compound & symmetry & theory & density of states at the Fermi level [per eV per atom] \\
\hline
Fe₅AlSi₄ & P4/mmm & r2SCAN & 0.19 \\
SrPtAuAl₂ & P4/nmm & r2SCAN & 0.51 \\